DFT results

TaSb2 [C2/m], element: Sb / r²SCAN+rVV10, harmonic / r2SCAN+vdW rms vibrational amplitude of Sb per Cartesian direction at 298 K: 0.065 angstrom